First-principles data

compound & space group & functional & result \\
\hline
Ti4NiZn & P4/mmm & DFT (r2SCAN) & mean Bader charge (Ni) -1.46 e; mean Bader charge (Zn) -1.09 e \\
HfZr$_3$Hg$_2$ & P4mm & hybrid DFT (HSE06) & volume 22 Å³ per atom \\